Calculated properties

rhombohedral Na₂Ca₂Br₃Cl₃ (R3) | r2SCAN | volume of the unit cell (hexagonal axes): 859.2 Å³ | number of atoms in the cell: 30
trigonal TeAsCl (P3m1) | HSE06+D3 | volume of the unit cell (3 atoms): 80.38 Å³